SnPd₂LaP (space group P4/nmm) by r2SCAN meta-GGA => conventional cell volume (10 atoms) 200.2 Å³
tetragonal BaC2 (space group I4/mmm) by PET-OMAD-S (machine-learned potential) => unit cell volume (Z = 2) 133.8 Å³, volume per atom 22.30 Å³
Cr₃Cs₂SbTe₂ (space group Amm2) by r2SCAN meta-GGA => unit cell volume (Z = 4) 1064 Å³
AlInS₃ (space group Pm3̄m) by r2SCAN meta-GGA => unit-cell volume (5 atoms) 100.5 Å³
Al5As3Se3 (space group Pmm2) by PBEsol+D3(BJ) => cell volume 253.5 Å³, number of atoms in the cell 11
RuVMoC (space group P3̄m1) by r2SCAN meta-GGA => volume of the conventional unit cell 96.67 Å³, number of atoms in the cell 8
AgScGe (space group Pnma) by r2SCAN meta-GGA => volume of the conventional unit cell (Z = 4) 221.0 Å³
HfSiC₂ (space group P3m1) by PET-OMat-S (machine-learned potential) => unit cell volume (Z = 3) 156.9 Å³, volume per atom 13.07 Å³
PdCa₂H₄ (space group I4/mmm) by r²SCAN+rVV10 => unit-cell volume 170.7 Å³, number of formula units Z 2, volume per atom 12.19 Å³
Zn₂₀Ni₂Zr (space group Fd3̄m) by r2SCAN meta-GGA => conventional cell volume 2580 Å³, number of formula units Z 8
BiCu₂LaO₂S₂ (space group P4mm) by r2SCAN meta-GGA => unit cell volume 132.1 Å³, number of atoms in the cell 8, volume per atom 16.51 Å³
Ba2CaUO6 (space group P21/c) by SevenNet-l3i5 (machine-learned potential) => unit cell volume (20 atoms) 337.5 Å³
SnCaRa (space group Pnma) by r2SCAN meta-GGA => cell volume V (Z = 4) 480.4 Å³
GdCo2B6 (space group Immm) by r2SCAN meta-GGA => volume of the unit cell (Z = 2) 159.1 Å³, volume per atom 8.840 Å³
Hf₂CaSrO₆ (space group P4/mmm) by DFT (PBEsol) => unit cell volume 136.8 Å³, number of formula units Z 1
BaRu2P2 (space group I4/mmm) by DFT (PBE) => unit cell volume (10 atoms) 200.6 Å³, volume per atom 20.06 Å³
AuCu3-type Sn₃U by r2SCAN meta-GGA => volume of the conventional unit cell 102.0 Å³, number of atoms in the cell 4, volume per atom 25.50 Å³
PbSn₂Si (space group R3m) by RPBE => unit-cell volume (hexagonal axes, 12 atoms) 425.2 Å³, volume per atom 35.44 Å³
Al₄InN₂P₃ (space group R3m) by HSEsol => conventional cell volume (hexagonal axes) 506.9 Å³, number of formula units Z 3, volume per atom 16.90 Å³
MnFe4 (space group I4/mmm) by MEAM (force field) => cell volume 118.3 Å³, number of formula units Z 2
pyrite-type PbO2 (space group Pa-3) by MS1 => unit cell volume 158.6 Å³, number of atoms in the cell 12, volume per atom 13.22 Å³
Al₆Ba₄O₁₂Se (space group I4̄3m) by MACE-MPA-0 (machine-learned potential) => volume of the unit cell (Z = 2) 897.4 Å³
Ga₃BP₄ (space group Amm2) by HSE06 hybrid DFT => unit cell volume (16 atoms) 287.7 Å³, volume per atom 17.98 Å³
elemental selenium (Se) (space group Pm3̄m) by AM05 => cell volume (1 atom) 21.47 Å³
Al₃TaTi₄ (space group P4/mmm) by r2SCAN meta-GGA => cell volume V 131.3 Å³, number of formula units Z 1
Bi₂Pd₁₅Ca₃ (space group P6₃/mmc) by r2SCAN meta-GGA => unit cell volume (40 atoms) 689.2 Å³
PbZrPI (space group R3m) by DFT (PBEsol) => conventional cell volume (hexagonal axes) 336.4 Å³, number of atoms in the cell 12, volume per atom 28.03 Å³
Ru6Cd5P (space group Immm) by r2SCAN meta-GGA => volume of the conventional unit cell (24 atoms) 384.9 Å³
Al₂Sr₁₀ClF₂₅ (space group Fd3̄m) by r2SCAN meta-GGA => volume of the unit cell (Z = 8) 4396 Å³
In₂GeS (space group Pmn2₁) by r2SCAN meta-GGA => unit cell volume (8 atoms) 223.7 Å³, volume per atom 27.96 Å³
γ-TiAl (space group P4/mmm) by rSCAN => conventional cell volume (2 atoms) 32.06 Å³
Pb₂Ge₂C (space group Cm) by DFT (PBE) => unit-cell volume (20 atoms) 480.2 Å³